Calculated properties

crystal & space group & system & functional & surface ionization potential [eV] \\
\hline
AsBaCdF(100) surface & No. 129 & 10.9 Å film & DFT-HSE06 & 3.98 \\